{"compound": "Ba3Sr4Hf6V2As2O17", "space_group": "I4/mmm", "system": "double counting: following, bands: pbesol, kelvin: 600", "method": "PBEsol+DMFT at 600 K, paramagnetic", "paramagnet's gap by DMFT [eV]": 0.0, "lasting local moment by DMFT [μB]": 2.85, "instantaneous local moment by DMFT [μB]": 3.23}
{"compound": "A-type La2O3", "system": "point defect Pr_La, Δμ at the growth limit of lowest defect ΔHf", "method": "r2SCAN with HSE06 band edges", "remark": "further charges may be stable", "formation energy with Fermi level at valence band top (charge 0) [eV]": -0.01}